DFT results

CsGdMo2O8 in P2/c, at 300 K | r2SCAN | median group velocity v_g of the heat carriers in the most thermally resistive direction 0.92 km/s | median heat-carrier lifetime in the least thermally conductive direction 3.4 ps
SrMo2Si2C in P4/mmm, no. 123 | PET-OMAD-S (machine-learned potential) | ΔH_f -0.33 eV atom⁻¹
CsSmCdTe3 in Cmcm, no. 63, evaluated at temperature T = 300 K | r²SCAN+rVV10 | lattice thermal conductivity (κ_l) along [100] 1.4 W/m·K | lattice thermal conductivity κ_l in the b direction 0.42 W/m·K | κ_ph ∥ c 0.97 W/m·K
As2O3 in C2 | r²SCAN+rVV10 | B/G ratio 2.27 | longitudinal sound velocity 2.76 km/s | shear wave velocity 1.45 km/s | Debye-averaged speed of sound 1.63 km/s | Debye temperature (Θ_D) 190 K | κ_min 0.49 W/m·K [experiment: As2O3 (phase not stated): Debye temperature = 140 K (calorimetric, Debye fit near T = 0.3 theta)]
Co4AlGe in Pmc21, no. 26 | r2SCAN | average Bader volume per Co atom 12.6 Å³ | average Bader volume per Al atom 5.3 Å³ | average Bader volume per Ge atom 13.2 Å³
rock salt SnS in Fm-3m, no. 225, (311) surface plane | r²SCAN+rVV10 | specific surface energy 0.37 J/m^2
C16H17ClO4 in P-1, no. 2 | r²SCAN+rVV10 | effective mass of holes at an angle of 14° to [01−1] 9.8 m0 | effective mass of holes at an angle of 16° to [011] 19 m0
CsPrS2 in R-3m, no. 166, V_Pr | r²SCAN+rVV10 with HSE06 band edges (remark: further charges may be stable; 4f levels left out) | (3+/1+) thermodynamic transition level above the valence band edge 0.66 eV | (3+/1+) thermodynamic transition level below the conduction band edge 2.35 eV | (1+/2-) thermodynamic transition level above the valence band edge 1.30 eV | (1+/2-) thermodynamic transition level below the conduction band edge 1.71 eV | (2-/3-) thermodynamic transition level above the valence band edge 1.49 eV | (2-/3-) thermodynamic transition level below the conduction band edge 1.52 eV
Zr4C2BiSb in P-6m2 | r2SCAN | electric field gradient V_zz at C 0.14 ×10²¹ V/m² | C quadrupolar asymmetry parameter η_Q 0.00 | electric field gradient V_zz at Bi -54.7 ×10²¹ V/m² | Bi quadrupolar asymmetry parameter η_Q 0.00 | unsigned quadrupole coupling constant (QCC) of Bi 558 MHz | highest nuclear quadrupole resonance frequency of bismuth 93.0 MHz
RbCuCl3 in C2/c, no. 15, V_Cu^{0} (site 1 of 2), 40-atom supercell | PBEsol | total spin moment m_s of the cell 5 μB | highest spin moment of any atom 0.504 μB
Na4Mn3TaS8 in R-3m, no. 166 | r2SCAN | unsigned quadrupole coupling constant (QCC) of Ta 28.9 MHz | highest nuclear quadrupole resonance frequency of tantalum 6.00 MHz
Ti2RuPtBi2 in I-42d, no. 122 | MACE-MPA-0 (machine-learned potential) | mean atomic volume 21.0 Å³ per atom